First-principles data

## Mg3CuGa12 [P4/mmm]
DFT-r2SCAN results
interband ε2 at 3 eV: 8.1
interband ε2 at 5 eV: 2.3

## SrCuGa3 [Cmcm]
DFT-r2SCAN results
unscreened intraband plasma energy: 5.75 eV
minimum Drude plasma frequency over polarization directions: 5.20 eV
energy of the lowest-lying plasmon: 12.77 eV
plasmonic figure of merit −ε′/ε″ at 633 nm: 0.71
absorptance averaged over the solar spectrum in the opaque limit: 34 %
daylight transmittance of a 10 nm film: 32 %

## NiHfCl6 [P-31c]
r²SCAN+U+rVV10 shifted to the HSE06 gap results
photon energy hν at the 1 per micron onset of direct absorption: 4.60 eV
theoretical absorption onset relative to the band gap: 0.04 eV
photon energy hν at the 10 per micron onset of direct absorption: 4.85 eV
optical absorption coefficient for vertical transitions at a wavelength of 589 nm: 0.00 per μm
limiting efficiency of a 0.5-micrometre-thick solar cell based on the direct absorption spectrum: 0.0 %

## Zn3TeSe2 [Cc], fluorine incorporated on the selenium sublattice, site 4a at 0.39 0.25 0.63, in the growth that favours it most
r²SCAN+rVV10 with HSE06 band edges results
defect formation energy at mid-gap: 1.47 eV

## F-43m InAs(111)A/F-43m AlSb(111)B, lattice match 3
r²SCAN+rVV10 with HSE06 band edges results
remark: not checked against measurements
Ev(InAs) - Ev(AlSb): -0.11 eV
Ec(InAs) - Ec(AlSb): -1.37 eV
experiment: the interface of AlSb with InAs: valence band offset 0.13 eV (in size), conduction band offset 1.35 eV (AlSb's edge is the higher, InAs Gamma minimum to AlSb X minima)

## Na2CeCuF8 [P-1]
DFT-r2SCAN results
300 K effective density of valence-band states NV: 5.9e+20 per cm³
splitting between the top valence band and the next same-spin band: 0.33 eV
separation of the valence-band edges of the two spin channels: 0.14 eV

## KRhTe2 [R-3m]
PBEsol+DMFT results
theoretical VBM–CBM gap: 0.7 eV

## zinc-blende Si0.5Ge0.5 [F-43m], hydrogen–gallium defect pair (H_{i}–Ga_{Si}), an ordered alloy
DFT-r2SCAN results
(0/-2) defect level above the top of the valence band: 0.83 eV

## ordered BeTe0.5Se0.5 [I-42d], temperature: 300, mass of: Be, mass: 22.0
Boltzmann equation in the hybrid HSE06, with Be's mass set to 22 results
⟨κl⟩ (300 K, BTE, HSE06, one element assigned a different mass): 43.51 W m-1 K-1
maximum directional κ_lat at T = 300 K from the phonon BTE with HSE06 force constants and an artificial mass for one element: 43.52 W m-1 K-1
lattice thermal conductivity along the least conductive direction at 300 K (BTE, HSE06, atomic mass of one element changed): 43.48 W m-1 K-1
ratio of maximum to minimum directional lattice thermal conductivity at 300 K from the Boltzmann transport equation with HSE06 and a modified atomic mass for one element: 1.00
HSE06-BTE mean phonon thermal conductivity κph at 300 K with no isotope disorder and the mass of one element substituted: 53.90 W m-1 K-1
average phonon linewidth-to-frequency ratio at 300 K from the HSE06 Boltzmann transport equation with the mass of one element altered: 0.30 %

## BiZnO3 [R3]
GW (G0W0 from r²SCAN) results
theoretical direct band gap: 2.27 eV
quasi-particle pole strength at the valence band top: 0.73
CBM quasiparticle weight Z: 0.76
theoretical band gap with SOC: 1.54 eV
theoretical minimum vertical band gap in the presence of SOC: 2.26 eV

## AgAuO2 [P2_1/c], nitrogen incorporated on the oxygen sublattice
r²SCAN with HSE06 band edges results
zero-phonon line for hole capture in charge state -1: 1.36 eV
structural relaxation energy after a defect of charge -1 captures a hole: 0.15 eV
average phonon energy for hole capture in charge state -1: 36 meV
lower-bound Huang-Rhys factor for capture of a hole by the defect with charge -1: 4.0
classical hole capture barrier (q = -1): 2.53 eV
luminescence band maximum for radiative capture of a hole by the defect with charge -1: 1.21 eV

## antimonene/PtTeSe vdW heterojunction
r²SCAN+rVV10 results
adhesion energy: 14.6 meV/Å^2
interlayer separation: 3.44 Å
interface dipole Δ: -0.372 eV

## Mg2Rh5ZnP2 [P4/mbm]
DFT-r2SCAN results
volume: 14 A^3/atom

## NaBiSi2O6 [C2/c]
DFT-HSE06 results
theoretical direct band gap: 5.11 eV
theoretical band gap with SOC: 4.65 eV
theoretical minimum vertical band gap in the presence of SOC: 4.65 eV

## Mg4IrPtSi2 [P-6m2]
rSCAN results
near-Fermi-level density of states (DOS, window half-width ≈ 0.4 eV): 0.169 states/eV per atom

## Ce6MnSi2S14 [P3]
DFT-r2SCAN results
energy above hull (E_hull): 0.0 meV/atom
atomisation energy per atom: 5.31 eV atom⁻¹
ρ: 4.43 g/cm3